DFT results

## Cd2HgS2Se (#44)
DFT-PBEsol results
bulk modulus: 58 GPa

## Hf3Pt3GaSn2 (#44)
DFT-r2SCAN results
bulk modulus: 151 GPa

## VMn2Ge (P4/mmm)
SevenNet-0 (machine-learned potential) results
remark: doubtful: it relaxed to a cell whose proportions differ from the given one's by over 8%
bulk modulus: 154 GPa

## TiNbO4 (#14)
r2SCAN+U results
bulk modulus: 213 GPa

## Ta5Mo2 (#12)
DFT-r2SCAN results
bulk modulus: 220 GPa

## KBa14GdNi16O32 (#6)
r2SCAN+U results
bulk modulus: 70 GPa

## MgZrO3 (#62)
DFT-r2SCAN results
bulk modulus: 175 GPa

## TiCuAl4 (#139)
DFT-PBEsol results
bulk modulus: 83 GPa

## Sr4HgSn2 (#166)
DFT-r2SCAN results
bulk modulus: 30 GPa

## Y2Zr2O5S2 (#139)
DFT-r2SCAN results
bulk modulus: 138 GPa

## RhCu3H (#156)
DFT (LDA) results
bulk modulus: 204 GPa

## Ga2SeO6 (#136)
DFT-r2SCAN results
bulk modulus: 216 GPa

## Cu3InTe4 (I-42m)
r2SCAN+rVV10 results
bulk modulus: 58 GPa

## CaMgTi2O6 (#137)
DFT-r2SCAN results
bulk modulus: 203 GPa

## BaMg6Ag4 (#187)
DFT-r2SCAN results
bulk modulus: 47 GPa

## CaNi2GeSi (#107)
DFT-r2SCAN results
bulk modulus: 104 GPa

## ordered Hf0.2Ti0.8Te2 (#164)
r2SCAN+rVV10 results
bulk modulus: 30 GPa

## Zn5Fe2O8 (#160)
r2SCAN+U results
bulk modulus: 165 GPa

## Sc4MgAg2Zn (#166)
DFT-r2SCAN results
bulk modulus: 76 GPa

## BaMgGaAl2 (#44)
DFT-r2SCAN results
bulk modulus: 49 GPa

## MgZr2N3 (Immm)
DFT-r2SCAN results
bulk modulus: 225 GPa

## Zr3Cd2O (P4132)
r2SCAN+rVV10 results
bulk modulus: 132 GPa

## VFe3Se4 (#215)
DFT-r2SCAN results
remark: doubtful
bulk modulus: 33 GPa

## K2Hg2(SO3)Cl4 (#11)
DFT-r2SCAN results
bulk modulus: 22 GPa

## TaMnNi6 (#123)
DFT-r2SCAN results
bulk modulus: 210 GPa

## K2EuNb5O15 (#55)
DFT-r2SCAN results
bulk modulus: 160 GPa

## Sr10Ca2Al14O32Te (#82)
DFT-r2SCAN results
bulk modulus: 93 GPa

## Pt2PdSn (#123)
MACE-MPA-0 (machine-learned potential) results
bulk modulus: 182 GPa

## beta-cristobalite SiO2 (#122)
DFT-r2SCAN results
bulk modulus: 25 GPa
experiment: SiO2 (amorphous): bulk modulus = 36 GPa

## La2CuSi2 (C2/m)
DFT-r2SCAN results
bulk modulus: 67 GPa

## Ca2SBr2 (R-3m)
DFT-r2SCAN results
bulk modulus: 16 GPa

## MnP4 (#9)
DFT-r2SCAN results
bulk modulus: 144 GPa